Simulation summary

Q: What does LDA give for ordered SnS₀.₅Se₀.₅ in R3̄m?
A: The min. optical phonon freq. at Γ (imag. as negative) is 39.00 cm⁻¹.